First-principles data

## In3Se (R-3m, rhombohedral)
r2SCAN+rVV10 results
density: 6.73 g/cc
energy above the lowest-energy combination of other phases: 50 meV atom⁻¹
cohesive energy per atom: 2.94 eV atom⁻¹
total DOS at the Fermi energy: 0.35 per eV per atom